{"formula": "Ga5Rh6Fe", "sg": "Cmmm", "xc": "r2SCAN", "main component Vzz of the EFG tensor at Fe [×10²¹ V/m²]": 0.67, "Fe quadrupolar asymmetry parameter ηQ": 0.79}
{"formula": "Ga4Si2As2TeSe3", "sg": "P3m1", "xc": "DD-r2SCANH with spin-orbit coupling", "computed E_gap [eV]": 1.17}
{"formula": "SnZnSiO5", "sg": "Amm2", "case": "neutral Zn vacancy defect (2-fold site), 48-atom supercell, elemental reference states", "xc": "r2SCAN", "remark": "doubtful: it includes the strain energy of another functional's geometry", "E_f [eV]": 4.74}
{"formula": "W2Sc", "sg": "P63/mmc", "xc": "r2SCAN", "ΔHf [eV atom⁻¹]": 0.10}
{"formula": "TaU2S6", "sg": "P21/c", "xc": "r2SCAN", "E above hull [meV atom⁻¹]": 21, "cohesive energy [eV atom⁻¹]": 5.66, "theoretical density [g cm⁻³]": 7.18, "heat of formation with spin-orbit effects included [eV atom⁻¹]": -1.582}
{"formula": "GaSnAsO6", "sg": "P-31c", "xc": "r2SCAN", "bulk modulus divided by modulus of rigidity": 1.82, "longitudinal sound velocity [km s⁻¹]": 7.69, "transverse sound velocity [km s⁻¹]": 4.33, "mean acoustic wave velocity [km s⁻¹]": 4.82, "Debye temperature [K]": 662, "κ_min [W m-1 K-1]": 1.9}
{"formula": "AuScSr2O6", "sg": "Fm-3m", "xc": "vdW-DF3-opt1", "remark": "doubtful", "directionally averaged hole effective mass (harmonic mean) [m_e]": 2.273}
{"formula": "TaMo10", "sg": "C2/m", "xc": "r2SCAN", "reflectance at 450 nm [%]": 59, "reflectance at 550 nm [%]": 58, "reflectance at 633 nm [%]": 61, "reflectance at 650 nm [%]": 61}
{"formula": "K2NiF4-type distrontium stannate", "sg": "I4/mmm", "case": "conduction electrons", "xc": "r2SCAN + SOC", "Seebeck coefficient (1e+18 cm⁻³ doping, 900 K) [uV/K]": -510, "Seebeck coefficient (1e+19 cm⁻³ doping, 900 K) [uV/K]": -314, "Seebeck coefficient (1e+20 cm⁻³ doping, 900 K) [uV/K]": -138}
{"formula": "Sc3In3GaN7", "sg": "R3m", "xc": "r2SCAN", "directionally averaged hole effective mass (harmonic mean) [m_e]": 0.495}
{"formula": "CaNb2O(P4O13)(P2O7)", "sg": "C2/m", "xc": "r2SCAN", "remark": "without LO-TO splitting", "ω_max(Γ) [1/cm]": 1324}
{"formula": "Al2Ag4Sr3", "sg": "C2/m", "xc": "r2SCAN", "Fermi-level DOS projected onto Sr 4d orbitals (per eV per Sr atom)": 0.56, "Fermi-level DOS projected onto Ag 4d orbitals (per eV per Ag atom)": 0.044, "Fermi-level DOS projected onto Al 3p orbitals (per eV per Al atom)": 0.93}
{"formula": "Si(110) covered by Ni3Si, with segregated Er", "xc": "r2SCAN", "specific interface energy γi [J/m^2]": 0.13}
{"formula": "SnCuPtNi", "sg": "F-43m", "xc": "r2SCAN", "density of states at the Fermi energy [per eV per atom]": 0.47}
{"formula": "RuCdAc2O6", "sg": "P21/c", "xc": "r2SCAN", "volume [Å^3/atom]": 14.2}
{"formula": "MnP-type IrSi", "sg": "Pnma", "xc": "r2SCAN", "elastic constant C44 [GPa]": 132, "elastic constant C55 [GPa]": 105, "elastic constant C66 [GPa]": 100}